DFT results

Ni2TeSe3 [P21]
functional: DFT (r2SCAN)
B$_{0}$: 65 GPa

MnSiB [Cmcm], no spin
functional: DFT-PBE
B$_{0}$: 227 GPa

hexagonal Be$_{3}$Tc [P6$_{3}$/mmc]
functional: DFT-PBE
B$_{0}$: 169 GPa

cubic PdHfSi [F$\bar{4}$3m]
functional: DFT (LDA)
B$_{0}$: 169 GPa

trigonal Zn$_{2}$SSe [P3m1]
functional: PET-OMAD-S (machine-learned potential)
B$_{0}$: 70 GPa

hcp Sc [P63/mmc]
functional: DFT-PBEsol
B$_{0}$: 58 GPa
measured: bulk modulus 56.6 GPa (α, close-packed hexagonal, 300 K)

tetragonal Ga$_{2}$NP [P$\bar{4}$m2]
functional: PET-OMAD-S (machine-learned potential)
B$_{0}$: 114 GPa

ilmenite-type magnesium metastannate
functional: DFT-PBEsol
B$_{0}$: 152 GPa

tetragonal AlGa$_{2}$Co$_{4}$Mn [P4/mmm]
functional: DFT (r2SCAN)
B$_{0}$: 175 GPa

Cr3FeSi4 [R3]
functional: MACE-MPA-0 (machine-learned potential)
B$_{0}$: 168 GPa

fcc aluminum
functional: DFT-PBEsol
B$_{0}$: 82 GPa
measured: bulk modulus 72.2 GPa (isothermal)

diamond-cubic Ge [Fd-3m]
functional: DFT-PBEsol
B$_{0}$: 67 GPa
measured: bulk modulus 74.9 GPa (diamond structure, 295 K)

cubic K$_{3}$OI [Pm$\bar{3}$m]
functional: DFT-PBEsol
B$_{0}$: 21 GPa

Li2MgSn [F-43m]
functional: DFT (r2SCAN)
B$_{0}$: 39 GPa

CaMg3O4 [Pm-3m]
functional: DFT-PBEsol
B$_{0}$: 143 GPa

tetragonal HgNa$_{2}$O$_{2}$ [I4/mmm], (001) biaxial strain, ε = -1.5%
functional: DFT-PBEsol
B$_{0}$: 53 GPa